First-principles data

We ran r2SCAN with HSE06 band edges on a S vacancy in cubic hafnium oxysulfide (P2_13) (in the growth limit that most favours this defect) (remark: further charges may be stable) and found that its formation energy with Fermi level at valence band top (charge +2) is -2.70 eV, its formation energy with Fermi level at valence band top (charge +1) is -0.43 eV and its formation energy with Fermi level at valence band top (charge 0) is 2.25 eV.
We ran r2SCAN with HSE06 band edges on vanadium on the Zn site in triclinic RbZn2(HPO4)(PO4) (P-1) (Wyckoff position 2i (0.31, 0.39, 0.89), at the chemical potential limit that most favours the defect) and found that its formation energy with Fermi level at valence band top (charge +3) is -3.47 eV, its formation energy with Fermi level at valence band top (charge +2) is -3.44 eV, its formation energy with Fermi level at valence band top (charge +1) is -1.88 eV, its formation energy with Fermi level at valence band top (charge 0) is 2.10 eV and its formation energy with Fermi level at valence band top (charge -1) is 8.10 eV.
When the Se self-interstitial in orthorhombic Ga5P3Se3 (Pmm2) (in the growth limit that most favours this defect) is calculated with r2SCAN with HSE06 band edges (remark: further charges may be stable), the formation energy with Fermi level at valence band top (charge 0) is 2.08 eV, the formation energy with Fermi level at valence band top (charge -1) is 4.18 eV and the formation energy with Fermi level at valence band top (charge -2) is 6.24 eV.
When an O vacancy in monoclinic strontium molybdate (P2_1/c) (4e site, x = 0.12, y = 0.65, z = 0.61, in the growth limit that most favours the defect) is calculated with r2SCAN with HSE06 band edges, the formation energy with Fermi level at valence band top (charge +2) is -6.17 eV, the formation energy with Fermi level at valence band top (charge +1) is -2.21 eV, the formation energy with Fermi level at valence band top (charge 0) is 1.88 eV, the formation energy with Fermi level at valence band top (charge -1) is 7.15 eV and the formation energy with Fermi level at valence band top (charge -2) is 13.09 eV.
When antisite Pt on the Ba sublattice in cubic Ba2PtZrO6 (Fm-3m) (in the growth limit that most favours this defect) is calculated with r2SCAN with HSE06 band edges, the formation energy with Fermi level at valence band top (charge +1) is 2.37 eV and the formation energy with Fermi level at valence band top (charge 0) is 3.23 eV.
When Cl on O's site in NaZnPO4 (P21/c) (site 4e at 0.31 0.64 0.09, in the growth that favours it most) is calculated with r2SCAN with HSE06 band edges, the formation energy with Fermi level at valence band top (charge +1) is -1.54 eV, the formation energy with Fermi level at valence band top (charge 0) is 2.36 eV and the formation energy with Fermi level at valence band top (charge -1) is 5.86 eV.
When C on the P site in monoclinic Hg2Ge2AsP3 (C2) (2b site (0, 0.27, 0.5), under growth conditions most favorable to the defect) is calculated with r2SCAN with HSE06 band edges, the formation energy with Fermi level at valence band top (charge 0) is 2.88 eV and the formation energy with Fermi level at valence band top (charge -1) is 2.89 eV.
We ran r2SCAN+rVV10 with HSE06 band edges on Te vacancy in CdZnTe2 (R3m) (site 3a at 0 0 0.62, in the growth that favours it most) and found that its formation energy with Fermi level at valence band top (charge +2) is 0.51 eV, its formation energy with Fermi level at valence band top (charge 0) is 1.14 eV, its formation energy with Fermi level at valence band top (charge -1) is 2.82 eV, its formation energy with Fermi level at valence band top (charge -2) is 4.19 eV and its formation energy with Fermi level at valence band top (charge -3) is 6.79 eV.
When Mg on the Cu site in tetragonal BaCu2O2 (I4_1/amd) (in the growth limit that most favours this defect) is calculated with r2SCAN with HSE06 band edges, the formation energy with Fermi level at valence band top (charge 0) is 3.68 eV and the formation energy with Fermi level at valence band top (charge -1) is 6.35 eV.
When Br on the S site in rhombohedral platinum disulfide (R-3m) (in the growth limit that most favours this defect) is calculated with r2SCAN+rVV10 with HSE06 band edges, the formation energy with Fermi level at valence band top (charge +1) is 0.68 eV, the formation energy with Fermi level at valence band top (charge 0) is 1.84 eV, the formation energy with Fermi level at valence band top (charge -1) is 3.52 eV, the formation energy with Fermi level at valence band top (charge -2) is 5.55 eV and the formation energy with Fermi level at valence band top (charge -3) is 7.90 eV.
We ran r2SCAN with HSE06 band edges on Zr on Sc's site in ScIn(BO3)2 (R-3) (in the growth that favours it most) (remark: further charges may be stable) and found that its formation energy with Fermi level at valence band top (charge +1) is -3.14 eV.
We ran r2SCAN+rVV10 with HSE06 band edges on an I vacancy in tetragonal thorium nitride iodide (P4/nmm) (in the growth limit that most favours this defect) (remark: further charges may be stable) and found that its formation energy with Fermi level at valence band top (charge +1) is -1.71 eV, its formation energy with Fermi level at valence band top (charge 0) is 1.02 eV and its formation energy with Fermi level at valence band top (charge -1) is 4.45 eV.
When Al on the Mg site in monoclinic Bi2MgO4 (C2/m) (in the growth limit that most favours this defect) is calculated with r2SCAN with HSE06 band edges (remark: further charges may be stable), the formation energy with Fermi level at valence band top (charge +1) is -1.50 eV and the formation energy with Fermi level at valence band top (charge -1) is 4.91 eV.
When N on the Si site in monoclinic BaRh2Si9 (C2/c) (Wyckoff site 8f, x = 0.0, y = 0.34, z = 0.52, optimal growth conditions for forming this defect) is calculated with r2SCAN with HSE06 band edges, the formation energy with Fermi level at valence band top (charge -1) is 3.27 eV.
We ran r2SCAN with HSE06 band edges on the H self-interstitial in tetragonal sodium borohydride (P4_2/nmc) (Δμ from equilibrium with the host's decomposition products) and found that its formation energy with Fermi level at valence band top (charge +1) is -1.38 eV, its formation energy with Fermi level at valence band top (charge 0) is 2.99 eV and its formation energy with Fermi level at valence band top (charge -1) is 7.00 eV.
When Mn on the Mg site in tetragonal MgZnS2 (P-4m2) (in the growth limit that most favours this defect) is calculated with r2SCAN with HSE06 band edges, the formation energy with Fermi level at valence band top (charge -1) is 4.35 eV.